compound & space group & case & experiment & functional & remark & result \\
\hline
YGa$_2$Ge & P4/mmm & - & - & r²SCAN & - & main component V$_{zz}$ of the EFG tensor at Y 1.34 ×10²¹ V/m²; Y-site field-gradient asymmetry parameter 0.00; main component V$_{zz}$ of the EFG tensor at Ga 5.76 ×10²¹ V/m²; Ga-site field-gradient asymmetry parameter 0.50; size of the Ga NMR quadrupolar coupling C$_Q$ 23.8 MHz; maximum gallium nuclear quadrupole resonance (NQR) frequency 12.4 MHz \\
Gd(C$_2$O$_4$)Cl·3H$_2$O & P2$_1$/c & - & - & r²SCAN+rVV10 & - & magnetic moment at the Gd site 6.90 μB \\
Ca2CoPdN & P4/mmm & - & - & r²SCAN & - & d ln M/d ln V 0.76; incompressibility K 79.2 GPa \\
Ag$_2$MgP$_2$S$_6$ & C2/c & - & - & r²SCAN+rVV10 & - & silver phonon band centre 78 cm-1; magnesium phonon band centre 221 cm-1; phosphorus phonon band centre 405 cm-1; sulfur phonon band centre 257 cm-1 \\
Rh2O3(III)-type indium oxide & - & (001) surface, terminated by O over In and O, from the bulk band edges & In2O3 (Ia-3): surface electron affinity = 4.45 eV & r²SCAN & - & CBM depth below vacuum 4.79 eV \\
Ag$_2$ZnSiS$_4$ & Pc & - & - & r²SCAN & - & percentage change in lattice constant a for a volume change of 1% 0.25; axial strain ε$_b$ (%) at a volume strain of 1% 0.39; percent c-axis strain at 1% volumetric strain 0.34 \\
CdGaAlSeS$_2$Te & P1 & - & - & HISS & without LO-TO splitting & highest phonon wavenumber at q = 0 (without LO–TO splitting) 449 cm-1 \\
La$_8$IrIn$_3$ & P6$_3$mc & - & - & r²SCAN & - & intraband plasma frequency 0.88 eV; root-mean-square Fermi velocity 1.77 ×10⁵ m/s; product of electrical resistivity ρ and carrier mean free path λ 125 ×10⁻¹⁶ Ω m²; minimum plasma frequency 0.84 eV; largest principal plasma frequency 0.97 eV; resistivity–mean free path product along the best axis 105 ×10⁻¹⁶ Ω m² \\
Co$_5$RhO$_8$ & R-3m & at a temperature of 600 K & - & r²SCAN+U & - & cutoff frequency for 50% of the phonon heat transport 95 cm-1; cutoff frequency for 90% of the phonon heat transport 251 cm-1 \\
Ti2Cr4Si5 & Ibam & - & - & r²SCAN & - & volume per atom 12.7 Å³/atom \\
Co$_2$Mg$_3$ & P-3m1 & - & - & GGA-PBEsol & - & heat of formation 0.29 eV atom⁻¹ \\
GaHF$_4$ & R3c & - & - & r²SCAN+rVV10 & - & ρ 3.97 g/cm³; energy above the convex hull of competing phases 38 meV/atom; cohesive energy 3.97 eV atom⁻¹ \\